First-principles data

formula	space group	functional	result
sodium lanthanum titanate	P4/mmm	DFT (r2SCAN)	volume of the unit cell 117.0 Å³; number of atoms in the cell 10
GdY2Mg3HgAl2	Amm2	DFT (r2SCAN)	unit cell volume (Z = 2) 431.3 Å³